First-principles data

PBE+U run on SrAgFeF6 (No. 163) finished: calculated k-mesh bandgap (can be wider than the actual bandgap, values under 0.1 eV given as 0) = 2.21 eV